DFT results

| Crystal | Space group | Functional | Result |
|---|---|---|---|
| Ce₂CoIr₃B₄C₂ | No. 21 | r2SCAN meta-GGA | unit cell volume 295.2 Å³; number of atoms in the cell 24; volume per atom 12.30 Å³ |
| NiAg₃ | No. 221 | DFT (PBEsol) | unit cell volume 60.20 Å³; number of atoms in the cell 4; volume per atom 15.05 Å³ |
| Hf3NbGa2N2 | P3m1 | SevenNet-0 (machine-learned potential) | unit-cell volume (8 atoms) 123.3 Å³; volume per atom 15.42 Å³ |
| Pt₂Ag₃ | No. 139 | HSE06 hybrid DFT | cell volume (10 atoms) 164.2 Å³ |
| Ge₃SiO₈ | No. 12 | CHGNet 0.3.0 (machine-learned potential) | cell volume 223.0 Å³; number of formula units Z 2; volume per atom 9.291 Å³ |
| HfZr₂GeO₈ | No. 121 | r2SCAN meta-GGA | unit-cell volume (Z = 2) 262.2 Å³ |
| MgY₃O | No. 221 | HSE06 hybrid DFT | cell volume V (5 atoms) 112.9 Å³ |
| cotunnite-type CaH₂ | - | PET-OMat-S (machine-learned potential) | volume of the conventional unit cell (12 atoms) 142.5 Å³; volume per atom 11.87 Å³ |